Task: estimate the r²SCAN+rVV10 result for Ag3P2S8 [P-3m1].
Answer: Ag 4d electron count per atom (filled states) 9.6, mean energy of the filled silver 4d states measured from the Fermi level -4.17 eV, P 3p electron count per atom (filled states) 2.8, S 3p electron count per atom (filled states) 4.5 and mean energy of the filled sulfur 3p states measured from the Fermi level -3.30 eV

Q: What does DFT (r2SCAN) give for TiSrO3 [I4/m, #87]?
A: The harmonic mean of the directional hole effective masses is 2.296 m_0.

Q: What does HSE12s give for Ti6NO [P-31c, #163]?
A: The electronic DOS in a window of about ±0.4 eV centered on the Fermi energy is 0.376 states/eV per atom.

Task: estimate the r²SCAN+SOC result for free carriers (electrons) in PdCaTeO6 [P-31c, #163] (remark: The electrons are so heavy that they may hop rather than move in bands, which the calculation assumes).
Answer: thermopower at 600 K for a doping level of 1e+18 cm⁻³ -829 uV/K, thermopower at 600 K for a doping level of 1e+19 cm⁻³ -630 uV/K, thermopower at 600 K for a doping level of 1e+20 cm⁻³ -432 uV/K and thermopower at 600 K for a doping level of 1e+21 cm⁻³ -230 uV/K

Q: What does DFT (r2SCAN) give for Ir5Mo [Cmmm, #65]?
A: The mean atomic volume is 14.4 A^3/atom.

Q: What does DFT (r2SCAN) give for InZnMgY [F-43m, #216]?
A: The mean atomic volume is 22.1 A^3/atom.

Q: What does DFT (r2SCAN) give for ZnNiY2Si2 [Pmm2, #25]?
A: The color coordinate L* is 72, the a* is 12, the yellowness (b*) is 24 and the chroma (C*ab) is 27.

Q: What does DFT (r2SCAN) give for MnCrAs [P4/nmm, #129]?
A: The nearest-neighbour bond length d(Mn–As) is 2.53 Å and the nearest-neighbour bond length d(Cr–As) is 2.59 Å.

Task: estimate the DFT (r2SCAN) result for NbRh5Pt6 [Immm].
Answer: ε2^inter(0.5 eV) 216, ε2^inter(0.75 eV) 120, ε2^inter(1 eV) 74, ε2^inter(1.25 eV) 56, ε2^inter(1.5 eV) 44 and ε2^inter(2 eV) 32

Task: estimate the r²SCAN+rVV10 result for Pnnm OsSb2(010) on a P-4m2 AlInAs2(100) [zincblende (110)] substrate.
Answer: W_sep 1.44 J m-2, shortest film–substrate distance 2.58 Å and dipole-induced potential shift at the interface -0.103 eV

Task: estimate the PET-OMAD-S (machine-learned potential) result for AlTi2Ru3 [P-3m1, #164].
Answer: bulk modulus K 205 GPa

Task: estimate the HSE06+SOC result for the CdS0.375Se0.625/CdSe0.6875Te0.3125 heterojunction, strained to GaSb (001).
Answer: conduction band discontinuity ΔEc (positive if higher in the second layer) 0.0881 eV, valence band discontinuity ΔEv (positive if higher in the first layer) -0.542 eV, theoretical band gap of the first layer 1.54 eV and theoretical band gap of the second layer 1.09 eV

Q: What does r²SCAN+rVV10 give for InNaCs2Br4 [P2/m, #10]?
A: The Cs 5p electron count per atom (filled states) is 6.0, the centroid of the occupied Cs 5p PDOS (E_VBM = 0) is -8.09 eV, the In 5s electron count per atom (filled states) is 1.9, the centroid of the occupied In 5s PDOS (E_VBM = 0) is -2.34 eV, the In 5p electron count per atom (filled states) is 0.9 and the Br 4p electron count per atom (filled states) is 5.7.

Q: What does DFT (r2SCAN) give for HfZrTa4 [F-43m]?
A: The E_form is 0.09 eV/atom.

Task: estimate the r²SCAN+rVV10 result for ZnIn3AsSe4 [P1].
Answer: elastic constant C11 49.8 GPa, elastic constant C12 30.1 GPa, elastic constant C13 28.1 GPa, elastic constant C22 68.7 GPa, elastic constant C23 17.8 GPa and elastic constant C33 66.0 GPa

Q: What does r²SCAN+rVV10 give for RuTaS4 [Amm2, #38]?
A: The color coordinate L* is 70, the a* is -5, the yellowness (b*) is 7 and the chroma (C*ab) is 9.